Computed values

LaY3Pd4 (Pm) / r2SCAN / imaginary part of the dielectric constant due to interband transitions at 3 eV 9.9 / imaginary part of the dielectric constant due to interband transitions at 5 eV 7.1
Ba2Ag3ZnGa4 (P-4m2) / r2SCAN / imaginary part of the dielectric constant due to interband transitions at 0.5 eV 68 / imaginary part of the dielectric constant due to interband transitions at 0.75 eV 35 / imaginary part of the dielectric constant due to interband transitions at 1 eV 35 / imaginary part of the dielectric constant due to interband transitions at 1.25 eV 30 / imaginary part of the dielectric constant due to interband transitions at 1.5 eV 27 / imaginary part of the dielectric constant due to interband transitions at 2 eV 15
LaRhAg2 (I4/mmm) / r2SCAN / imaginary part of the dielectric constant due to interband transitions at 0.5 eV 3.1 / imaginary part of the dielectric constant due to interband transitions at 0.75 eV 12 / imaginary part of the dielectric constant due to interband transitions at 1 eV 15 / imaginary part of the dielectric constant due to interband transitions at 1.25 eV 18 / imaginary part of the dielectric constant due to interband transitions at 1.5 eV 18 / imaginary part of the dielectric constant due to interband transitions at 2 eV 18
Ti2SbP (P63/mmc) / r2SCAN / imaginary part of the dielectric constant due to interband transitions at 3 eV 20 / imaginary part of the dielectric constant due to interband transitions at 5 eV 8.1
SrMgPdSn2 (I-4m2) / r2SCAN / imaginary part of the dielectric constant due to interband transitions at 0.5 eV 29 / imaginary part of the dielectric constant due to interband transitions at 0.75 eV 26 / imaginary part of the dielectric constant due to interband transitions at 1 eV 19 / imaginary part of the dielectric constant due to interband transitions at 1.25 eV 12 / imaginary part of the dielectric constant due to interband transitions at 1.5 eV 11 / imaginary part of the dielectric constant due to interband transitions at 2 eV 13
LaCr2Al20 (Fd-3m) / r2SCAN / imaginary part of the dielectric constant due to interband transitions at 3 eV 19 / imaginary part of the dielectric constant due to interband transitions at 5 eV 7.1
Sr2ZnAl3 (Pmm2) / r2SCAN / imaginary part of the dielectric constant due to interband transitions at 0.5 eV 37 / imaginary part of the dielectric constant due to interband transitions at 0.75 eV 15 / imaginary part of the dielectric constant due to interband transitions at 1 eV 14 / imaginary part of the dielectric constant due to interband transitions at 1.25 eV 15 / imaginary part of the dielectric constant due to interband transitions at 1.5 eV 20 / imaginary part of the dielectric constant due to interband transitions at 2 eV 11
Sc4TiPd5 (P4/mmm) / r2SCAN / imaginary part of the dielectric constant due to interband transitions at 3 eV 5.4 / imaginary part of the dielectric constant due to interband transitions at 5 eV 14